Computed values

We ran r2SCAN meta-GGA on tetragonal AgGa5S8 in P-42m, No. 111 and found that its isochoric heat capacity C_V at T = 50 K is 85 J/(mol K), its isochoric heat capacity C_V at T = 100 K is 175 J/(mol K), its isochoric heat capacity C_V at T = 200 K is 276 J/(mol K), its isochoric heat capacity C_V at T = 298 K is 312 J/(mol K), its isochoric heat capacity C_V at T = 600 K is 339 J/(mol K) and its isochoric heat capacity C_V at T = 1000 K is 346 J/(mol K). When tilasite (AsCaFMgO4) is calculated with r2SCAN meta-GGA, the isochoric heat capacity C_V at T = 50 K is 20.0 J/(mol K), the isochoric heat capacity C_V at T = 100 K is 60.8 J/(mol K), the isochoric heat capacity C_V at T = 200 K is 118.4 J/(mol K), the isochoric heat capacity C_V at T = 298 K is 148.8 J/(mol K), the isochoric heat capacity C_V at T = 600 K is 182.4 J/(mol K) and the isochoric heat capacity C_V at T = 1000 K is 192.8 J/(mol K). When trigonal SbSe in P-3m1, No. 164 is calculated with r²SCAN+rVV10, the isochoric heat capacity C_V at T = 50 K is 25.8 J/(mol K), the isochoric heat capacity C_V at T = 100 K is 40.6 J/(mol K), the isochoric heat capacity C_V at T = 200 K is 47.2 J/(mol K), the isochoric heat capacity C_V at T = 298 K is 48.6 J/(mol K), the isochoric heat capacity C_V at T = 600 K is 49.6 J/(mol K) and the isochoric heat capacity C_V at T = 1000 K is 49.8 J/(mol K). We ran r2SCAN meta-GGA on orthorhombic AlGd3O6 in Cmc21, No. 36 and found that its isochoric heat capacity C_V at T = 50 K is 33 J/(mol K), its isochoric heat capacity C_V at T = 100 K is 84 J/(mol K), its isochoric heat capacity C_V at T = 200 K is 157 J/(mol K), its isochoric heat capacity C_V at T = 298 K is 194 J/(mol K), its isochoric heat capacity C_V at T = 600 K is 232 J/(mol K) and its isochoric heat capacity C_V at T = 1000 K is 243 J/(mol K). We ran r²SCAN+U on tetragonal Mg14NiO16V in P4/mmm, No. 123 and found that its isochoric heat capacity C_V at T = 50 K is 16 J/(mol K), its isochoric heat capacity C_V at T = 100 K is 138 J/(mol K), its isochoric heat capacity C_V at T = 200 K is 435 J/(mol K), its isochoric heat capacity C_V at T = 298 K is 592 J/(mol K), its isochoric heat capacity C_V at T = 600 K is 739 J/(mol K) and its isochoric heat capacity C_V at T = 1000 K is 774 J/(mol K). When orthorhombic Ca2O4Ti in Pnma, No. 62 is calculated with r2SCAN meta-GGA, the isochoric heat capacity C_V at T = 50 K is 15.4 J/(mol K), the isochoric heat capacity C_V at T = 100 K is 54.6 J/(mol K), the isochoric heat capacity C_V at T = 200 K is 108.5 J/(mol K), the isochoric heat capacity C_V at T = 298 K is 135.1 J/(mol K), the isochoric heat capacity C_V at T = 600 K is 161.7 J/(mol K) and the isochoric heat capacity C_V at T = 1000 K is 170.1 J/(mol K). When RbCeS2 in R-3m is calculated with r²SCAN+rVV10, the isochoric heat capacity C_V at T = 50 K is 35.6 J/(mol K), the isochoric heat capacity C_V at T = 100 K is 68.4 J/(mol K), the isochoric heat capacity C_V at T = 200 K is 89.6 J/(mol K), the isochoric heat capacity C_V at T = 298 K is 94.8 J/(mol K), the isochoric heat capacity C_V at T = 600 K is 98.4 J/(mol K) and the isochoric heat capacity C_V at T = 1000 K is 99.2 J/(mol K). When hexagonal AlAuS2 in P63/mmc, No. 194 is calculated with r2SCAN meta-GGA, the isochoric heat capacity C_V at T = 50 K is 24.0 J/(mol K), the isochoric heat capacity C_V at T = 100 K is 45.6 J/(mol K), the isochoric heat capacity C_V at T = 200 K is 75.2 J/(mol K), the isochoric heat capacity C_V at T = 298 K is 86.8 J/(mol K), the isochoric heat capacity C_V at T = 600 K is 96.4 J/(mol K) and the isochoric heat capacity C_V at T = 1000 K is 98.4 J/(mol K). We ran r2SCAN meta-GGA on cubic F6Hg2OZn2 in Fd-3m, No. 227 and found that its isochoric heat capacity C_V at T = 50 K is 64 J/(mol K), its isochoric heat capacity C_V at T = 100 K is 136 J/(mol K), its isochoric heat capacity C_V at T = 200 K is 212 J/(mol K), its isochoric heat capacity C_V at T = 298 K is 242 J/(mol K), its isochoric heat capacity C_V at T = 600 K is 265 J/(mol K) and its isochoric heat capacity C_V at T = 1000 K is 271 J/(mol K). We ran r2SCAN meta-GGA on cubic B6Cs2H6 in Fm-3m, No. 225 and found that its isochoric heat capacity C_V at T = 50 K is 60 J/(mol K), its isochoric heat capacity C_V at T = 100 K is 87 J/(mol K), its isochoric heat capacity C_V at T = 200 K is 122 J/(mol K), its isochoric heat capacity C_V at T = 298 K is 165 J/(mol K), its isochoric heat capacity C_V at T = 600 K is 251 J/(mol K) and its isochoric heat capacity C_V at T = 1000 K is 295 J/(mol K). When tetragonal CrF3O in P41, No. 76 is calculated with r²SCAN+U, the isochoric heat capacity C_V at T = 50 K is 17.5 J/(mol K), the isochoric heat capacity C_V at T = 100 K is 44.0 J/(mol K), the isochoric heat capacity C_V at T = 200 K is 78.0 J/(mol K), the isochoric heat capacity C_V at T = 298 K is 95.5 J/(mol K), the isochoric heat capacity C_V at T = 600 K is 114.5 J/(mol K) and the isochoric heat capacity C_V at T = 1000 K is 120.5 J/(mol K). When orthorhombic CrIn2S4 in Imma, No. 74 is calculated with r2SCAN meta-GGA, the isochoric heat capacity C_V at T = 50 K is 43.4 J/(mol K), the isochoric heat capacity C_V at T = 100 K is 97.3 J/(mol K), the isochoric heat capacity C_V at T = 200 K is 145.6 J/(mol K), the isochoric heat capacity C_V at T = 298 K is 160.3 J/(mol K), the isochoric heat capacity C_V at T = 600 K is 170.8 J/(mol K) and the isochoric heat capacity C_V at T = 1000 K is 173.6 J/(mol K). We ran r²SCAN+rVV10 on orthorhombic I4Na2Pb in Cmmm, No. 65 and found that its isochoric heat capacity C_V at T = 50 K is 111.3 J/(mol K), its isochoric heat capacity C_V at T = 100 K is 152.6 J/(mol K), its isochoric heat capacity C_V at T = 200 K is 168.7 J/(mol K), its isochoric heat capacity C_V at T = 298 K is 171.5 J/(mol K), its isochoric heat capacity C_V at T = 600 K is 173.6 J/(mol K) and its isochoric heat capacity C_V at T = 1000 K is 174.3 J/(mol K). We ran r²SCAN+rVV10 on tetragonal AgGaSe2 in P-4m2, No. 115 and found that its isochoric heat capacity C_V at T = 50 K is 40.8 J/(mol K), its isochoric heat capacity C_V at T = 100 K is 70.4 J/(mol K), its isochoric heat capacity C_V at T = 200 K is 90.0 J/(mol K), its isochoric heat capacity C_V at T = 298 K is 95.2 J/(mol K), its isochoric heat capacity C_V at T = 600 K is 98.4 J/(mol K) and its isochoric heat capacity C_V at T = 1000 K is 99.2 J/(mol K). When orthorhombic Cd2MgSe3 in Imm2, No. 44 is calculated with r²SCAN+rVV10, the isochoric heat capacity C_V at T = 50 K is 58.2 J/(mol K), the isochoric heat capacity C_V at T = 100 K is 102.6 J/(mol K), the isochoric heat capacity C_V at T = 200 K is 133.8 J/(mol K), the isochoric heat capacity C_V at T = 298 K is 141.6 J/(mol K), the isochoric heat capacity C_V at T = 600 K is 147.6 J/(mol K) and the isochoric heat capacity C_V at T = 1000 K is 148.8 J/(mol K). When tetragonal GaInMgSe4 in I-4, No. 82 is calculated with r²SCAN+rVV10, the isochoric heat capacity C_V at T = 50 K is 60.9 J/(mol K), the isochoric heat capacity C_V at T = 100 K is 112.7 J/(mol K), the isochoric heat capacity C_V at T = 200 K is 152.6 J/(mol K), the isochoric heat capacity C_V at T = 298 K is 163.8 J/(mol K), the isochoric heat capacity C_V at T = 600 K is 172.2 J/(mol K) and the isochoric heat capacity C_V at T = 1000 K is 173.6 J/(mol K).